First-principles data

## tetragonal TiHg<sub>2</sub>Ag<sub>2</sub>S<sub>4</sub> (I-42m, #121)
PET-OMat-S (machine-learned potential) results
cell volume per atom: 23.3 Å^3/atom

## LiAgPu2Se4 (P2/m)
r2SCAN meta-GGA results
magnetisation μ<sub>0M</sub>: 0.59 T

## monoclinic Sn<sub>2</sub>Mn<sub>2</sub>MgO<sub>5</sub> (Cm, #8)
DFT (PBEsol) results
remark: not the ground state
magnetic moment per atom: 0.97 Bohr magnetons per atom

## Tm3B5O12 (Pmna)
r2SCAN meta-GGA results
Debye-averaged speed of sound: 4.71 km/s
maximum speed of sound in any direction: 8.29 km/s
minimum acoustic velocity v<sub>min</sub> over all propagation directions: 3.74 km/s
Z<sub>ac</sub> (polycrystalline): 51.2 MRayl
Cahill's glass limit of the phonon thermal conductivity at 300 K: 1.53 W/m-K